Computed values

1. zinc-blende AlP: r²SCAN slope of the VB edge energy vs. temperature at room temperature in a fixed cell 0.23 meV/K, shift of the valence band top due to zero-point vibrations in a fixed cell 61 meV, phonon-induced shift of the valence band top at room temperature in a fixed cell 104 meV
2. beta-Li3PO4 [Pmn21], at 600 K: r²SCAN 3rd-order/2nd-order force ratio in percent for thermal displacements with classical statistics 21, percentage of the inverse lifetime of heat-carrying phonons due to four-phonon collisions 12, percentage contribution of tunneling to thermal conductivity 10
3. Cc BiScO3(010) on P42/mnm SnO2(100): r²SCAN+rVV10 with HSE06 band edges valence band offset E$_{v}$(BiScO$_{3}$) − E$_{v}$(SnO$_{2}$) 1.01 eV, conduction band offset E$_{c}$(BiScO$_{3}$) − E$_{c}$(SnO$_{2}$) 1.74 eV
4. monoclinic Ni(C$_{2}$H$_{8}$N$_{2}$)(C$_{2}$O$_{4}$) [C2/m, No. 12]: r²SCAN+rVV10 elastic constant C$_{11}$ 137 GPa, elastic constant C$_{12}$ 2.6 GPa, elastic constant C$_{13}$ 39.5 GPa, elastic constant C$_{22}$ 56.4 GPa, elastic constant C$_{23}$ 17.6 GPa, elastic constant C$_{33}$ 106 GPa
5. rhombohedral Gd$_{3}$InO$_{6}$ [R-3, No. 148], (12-32) facet: r²SCAN specific surface energy 1.3 J m⁻²
6. rhombohedral Zn$_{2}$InSbO$_{6}$ [R3, No. 146], temperature: 300 K: r²SCAN median mean free path of heat carriers 41 nm, κ-weighted median phonon speed 3.0 km s⁻¹, median relaxation time of heat-carrying phonons 12 ps
7. A-La$_{2}$O$_{3}$, (N$_\text{O}$ + N$_\text{O}$) complex: HSE06 (remark: the host may rearrange around N_O–N_O(+8); N_O–N_O(+8) may not be converged; N_O–N_O(+4) may not be converged; a level of N_O–N_O may be missing) (8+/4+) CTL above the VBM 0.52 eV, (8+/4+) CTL below the CBM 4.78 eV
8. monoclinic NiP$_{5}$O$_{14}$ [P2$_{1}$/c, No. 14]: r²SCAN+U ΔH$_{f}$ -2.1 eV atom⁻¹
9. wurtzite GaN [P63mc], C on N's site next to In on Ga's site: HSE06 (0/1−) CTL above the VBM 1.02 eV, (0/1−) CTL below the CBM 2.18 eV
10. rhombohedral Sr$_{2}$Hf$_{7}$O$_{16}$ [R-3, No. 148]: HSE06 volume per atom 13 Å³/atom
11. monoclinic Ca$_{2}$YAgS$_{4}$ [P2/m, No. 10]: r²SCAN modulus of elasticity in shear 34.4 GPa, elastic modulus (E) 88.2 GPa, Poisson ratio 0.28, theoretical density 3.78 g/cm^3, bulk modulus of elasticity 67.5 GPa, universal anisotropic index 0.18
12. pyrochlore Y2Ge2O7 [Fd-3m]: HSE06 BTE-calculated a-axis lattice thermal conductivity κ$_{L}$ at room temperature at the HSE06 level 6.33 W/m·K, phononic thermal conductivity κ$_{ph}$ parallel to the crystallographic b axis at room temperature from the BTE at the HSE06 level 6.33 W/m·K, lattice part of the thermal conductivity parallel to c at room temperature (Boltzmann transport theory, HSE06 hybrid DFT) 6.33 W/m·K, cutoff MFP giving half of the total lattice thermal conductivity at room temperature by the BTE with the HSE06 hybrid functional 41.0 nm, isotropic average of κ$_{l}$ at room temperature in the absence of isotopic disorder (HSE06 Boltzmann transport calculation) 6.35 W/m·K, proportion of heat-carrying phonon scattering due to 4-phonon interactions at room temperature (Peierls-Boltzmann equation, HSE06 hybrid functional) 13.0 %
13. monoclinic ScSb$_{3}$STe$_{5}$ [Pm, No. 6]: rVV10 frequency of the lowest Γ-point optical mode (negative values denote imaginary frequencies) 34.99 cm⁻¹
14. orthorhombic BiIn$_{2}$Se$_{4}$ [Imma, No. 74]: r²SCAN+rVV10 number of 6s electrons per bismuth atom in filled states 2.0, bismuth 6s band centre (filled states only, Fermi level at zero) -11.37 eV, number of 6p electrons per bismuth atom in filled states 2.3, number of 5s electrons per indium atom in filled states 1.2, indium 5s band centre (filled states only, Fermi level at zero) -6.17 eV, number of 5p electrons per indium atom in filled states 1.5
15. K4ZnP2S8 [P-1]: r²SCAN+rVV10 conduction-band effective mass 1.20 mₑ
16. orthorhombic Cr$_{3}$Al$_{2}$B$_{2}$ [Cmmm, No. 65]: r²SCAN modulus of elasticity in shear 134 GPa, elastic modulus (E) 314 GPa, Poisson ratio 0.17, theoretical density 5.08 g/cm^3, bulk modulus of elasticity 158 GPa, universal anisotropic index 0.48
17. monoclinic Ca$_{5}$P$_{8}$ [C2/m, No. 12], valence-band holes: HSE06 + spin-orbit coupling Seebeck coefficient at 600 K and a carrier concentration of 1e+18 cm⁻³ 639 μV K⁻¹, Seebeck coefficient at 600 K and a carrier concentration of 1e+19 cm⁻³ 441 μV K⁻¹, Seebeck coefficient at 600 K and a carrier concentration of 1e+20 cm⁻³ 250 μV K⁻¹, Seebeck coefficient at 600 K and a carrier concentration of 1e+21 cm⁻³ 97 μV K⁻¹
18. monoclinic TlAuCdS$_{2}$ [P2/c, No. 13]: GGA-PBEsol (remark: without LO-TO splitting) ω$_{max}$(Γ) 332 cm⁻¹
19. rhombohedral GaAl$_{2}$BAs$_{4}$ [R3m, No. 160]: PBEsol+D3(BJ) ΔH$_{f}$ -0.1 eV atom⁻¹
20. hexagonal SrPtSb [P6$_{3}$/mmc, No. 194]: r²SCAN+rVV10 average partial charge on strontium by Bader partitioning 1.45 e, average partial charge on platinum by Bader partitioning -1.21 e, average partial charge on antimony by Bader partitioning -0.24 e
21. rhombohedral CsUBr$_{6}$ [R-3m, No. 166]: r²SCAN+U shifted to the HSE06 gap theoretical optical absorption onset relative to E$_{g}$ 0.22 eV, lowest photon energy with direct absorption coefficient α$_{dir}$ ≥ 10 μm⁻¹ 3.08 eV, α$_{dir}$(589 nm) 0.00 per μm, photovoltaic efficiency limit of a 0.5 μm film from direct optical transitions 6.9 %
22. monoclinic H$_{4}$MnO$_{2}$Cl$_{2}$ [C2/m, No. 12], under uniaxial strain of +3% in the [001] direction, other dimensions fixed: GGA-PBEsol (remark: not the ground state) magnetic moment 0.6 μ_B/atom
23. Fm-3m PbSe(100) on F-43m ZnTe(100), fit 2: HSE06 (remark: this method missed its lab check) valence band offset E$_{v}$(PbSe) − E$_{v}$(ZnTe) -0.14 eV, conduction band offset E$_{c}$(PbSe) − E$_{c}$(ZnTe) -1.88 eV
24. tetragonal Nb$_{21}$S$_{8}$ [I4/m, No. 87]: r²SCAN theoretical density 7.67 g/cm^3, E$_{hull}$ (compound itself excluded from the hull) 7 meV per atom, cohesive energy (E$_{coh}$) 6.14 eV atom⁻¹, DOS at E$_{F}$ 0.57 per eV per atom